NiTh5Se4 (I4/m) | r2SCAN+rVV10 | hyperbolic bandwidth: 0.00 eV | interband ε2 averaged over 800–2500 nm: 33
Li3Ga2 (R-3m) | DFT-r2SCAN | hyperbolic bandwidth: 0.00 eV | interband ε2 averaged over 800–2500 nm: 3.5
Ca3AuIn3Sn2 (P-62m) | DFT-r2SCAN | hyperbolic bandwidth: 0.00 eV | interband ε2 averaged over 800–2500 nm: 30
Sc11Ir4Al9 (Cmmm) | DFT-r2SCAN | hyperbolic bandwidth: 0.00 eV | interband ε2 averaged over 800–2500 nm: 42
Nb2CoPt (P4/mmm) | DFT-r2SCAN | hyperbolic bandwidth: 0.00 eV | interband ε2 averaged over 800–2500 nm: 45